First-principles data

Task: estimate the HSE06 result for Sc2S2Te in Immm.
Answer: cell volume 251.0 Å³, number of formula units Z 2 and volume per atom 25.10 Å³

Q: What does PBEsol give for ordered Ga₀.₅Al₀.₅P in Cm, #8?
A: The volume of the conventional unit cell (24 atoms) is 487.2 Å³ and the volume per atom is 20.30 Å³.